{"formula": "Au5GeSb", "sg": "P4/mmm, no. 123", "xc": "DFT (r2SCAN)", "cell volume V (7 atoms) [Å³]": 136.5}
{"formula": "LiBrF6", "sg": "R-3m", "xc": "hybrid DFT (HSE06)", "cell volume V (hexagonal axes, 24 atoms) [Å³]": 372.8, "volume per atom [Å³]": 15.53}
{"formula": "Be2KLiP2", "sg": "P-3m1, no. 164", "xc": "DFT (r2SCAN)", "cell volume V [Å³]": 102.9, "number of formula units Z": 1, "volume per atom [Å³]": 17.15}
{"formula": "CuPt2Zn", "sg": "I4/mmm, no. 139", "xc": "DFT (r2SCAN)", "cell volume V (8 atoms) [Å³]": 110.3}